DFT results

- Sc2HfN in Immm, #71: BEEF-vdW unit cell volume (Z = 2) 145.1 Å³, volume per atom 18.13 Å³
- La8AuGe5 in I-4, #82: r²SCAN volume of the unit cell 824.3 Å³, number of atoms in the cell 28
- Co3Ag2Cu3 in P3m1, #156: r²SCAN+rVV10 conventional cell volume 101.3 Å³, number of atoms in the cell 8
- MnP-type nickel germanide: r²SCAN cell volume (8 atoms) 106.3 Å³